Simulation summary

crystal & symmetry & functional & electronic dielectric constant & ionic contribution to the dielectric constant & refractive index (RI) & optical birefringence & sub-bandgap reflectance & electronic polarizability α$_e$ [Å³ per formula unit] \\
\hline
CaRuO$_4$ & Pbcn & r2SCAN and HSE06 & 4.58 & 26.4 & 2.14 & 0.294 & 0.132 & 10.3 \\